DFT results

Sr<sub>3</sub>As<sub>12</sub>P<sub>2</sub> [P2<sub>1</sub>/c, no. 14]; r2SCAN+rVV10; volume of the unit cell: 872.1 Å³; number of formula units Z: 2; volume per atom: 25.65 Å³
AgAl6 [I4/mmm]; r2SCAN+D4; volume of the unit cell (Z = 2): 222.7 Å³
Ba<sub>3</sub>RaF<sub>8</sub> [Pm-3m, no. 221]; r2SCAN+SOC; volume of the unit cell (Z = 1): 243.2 Å³; volume per atom: 20.27 Å³
GaAl2As3 [P3m1]; PBE+D3; volume of the unit cell (Z = 1): 140.1 Å³; volume per atom: 23.35 Å³
HgZn<sub>3</sub>SeTe<sub>3</sub> [R3m, no. 160]; SevenNet-l3i5 (machine-learned potential); volume of the unit cell (hexagonal axes): 715.0 Å³; number of formula units Z: 3
V<sub>2</sub>Cr<sub>3</sub>Si [P3m1, no. 156]; DFT-r2SCAN; volume of the unit cell: 76.08 Å³; number of atoms in the cell: 6
Sr<sub>3</sub>Si<sub>2</sub>As<sub>4</sub> [C2/c, no. 15]; r2SCAN+rVV10; volume of the unit cell (Z = 4): 962.3 Å³
Zn<sub>3</sub>SeTe<sub>2</sub> [P3m1, no. 156]; MACE-MPA-0 (machine-learned potential); volume of the unit cell: 166.7 Å³; number of atoms in the cell: 6; volume per atom: 27.78 Å³